First-principles data

formula & symmetry & theory & remark & result \\
\hline
monoclinic Co₂Sm₃Ge₄ & C2/m, #12 & DFT-r2SCAN & 4f moments left out & total spin moment per formula unit 0.00 μB \\
orthorhombic Ir₂Mn & Cmmm, #65 & DFT-r2SCAN & - & total spin moment per formula unit 0.00 μB \\
trigonal Hf₂VS₃Se₃ & P3m1, #156 & vdW-DF-cx & another spin order may be lower & magnetic moment 1.04 μB per formula unit \\
orthorhombic Cu₃LaSe₃ & Pnma, #62 & HSE06+D3 & - & net magnetic moment 0.00 μB/formula unit \\
trigonal RhCo₂Si & P-3m1, #164 & DFT-r2SCAN & - & magnetic moment 0.00 μB/formula unit \\
monoclinic AlNiF₇ & P2₁, #4 & r2SCAN+rVV10 & - & net magnetic moment 0.00 μB/formula unit \\
BiInTeO6 & P-31c & DFT-r2SCAN & - & total magnetic moment per formula unit 0.00 μB \\
orthorhombic AlMn₃Ta₂ & Cmmm, #65 & rVV10 & another spin order may be lower & total spin moment per formula unit 1.86 μB \\